DFT results

Task: estimate the r2SCAN with HSE06 band edges result for a sulfur-on-zinc antisite defect (SZn) in Zn5Se4S (space group No. 160) (at (0, 0, 0.6) on Wyckoff site 3a, growth optimized to form this defect).
Answer: formation energy with Fermi level at valence band top (charge +2) 1.94 eV, formation energy with Fermi level at valence band top (charge +1) 1.98 eV, formation energy with Fermi level at valence band top (charge 0) 2.40 eV, formation energy with Fermi level at valence band top (charge -1) 4.11 eV and formation energy with Fermi level at valence band top (charge -2) 5.82 eV